Computed values

BaAu₃Sn₄ (P4/mmm, no. 123) by r²SCAN → G 18.9 GPa, Young's modulus E 51.9 GPa, Poisson's ratio (μ) 0.37, volumetric mass density 9.68 g/cm^3, hydrostatic bulk modulus 69.2 GPa, elastic anisotropy (universal index) 0.77
Be₂Ge₂AsP₃ (C2, no. 5) by r²SCAN → G 68 GPa, Young's modulus E 161 GPa
BaYScTe₄ (Pnma, no. 62) by r²SCAN → G 23 GPa, Young's modulus E 60 GPa
MgTi4O8 (F-43m) by r²SCAN → G 70 GPa, Young's modulus E 181 GPa
Sr8Ga3N8 (C2/m) by r²SCAN → G 35.4 GPa, Young's modulus E 88.7 GPa, Poisson's ratio (μ) 0.25, volumetric mass density 4.58 g/cm^3, hydrostatic bulk modulus 57.6 GPa, elastic anisotropy (universal index) 0.29
Hf₃FeAl₃Si₂ (P6̄2m, no. 189) by r²SCAN → G 87.6 GPa, Young's modulus E 217 GPa, Poisson's ratio (μ) 0.24, volumetric mass density 8.38 g/cm^3, hydrostatic bulk modulus 139 GPa, elastic anisotropy (universal index) 0.42
RbZn₁₃ (Fm3̄c, no. 226) by r²SCAN → G 60.6 GPa, Young's modulus E 143 GPa, Poisson's ratio (μ) 0.18, volumetric mass density 6.82 g/cm^3, hydrostatic bulk modulus 75.2 GPa, elastic anisotropy (universal index) 0.07
YSc₅N₆ (C2/m, no. 12) by r²SCAN → G 156 GPa, Young's modulus E 373 GPa, Poisson's ratio (μ) 0.19, volumetric mass density 4.61 g/cm^3, hydrostatic bulk modulus 203 GPa, elastic anisotropy (universal index) 0.03
Ni2N3O3F7 (P1) by r2SCAN+rVV10 → G 21 GPa, Young's modulus E 53 GPa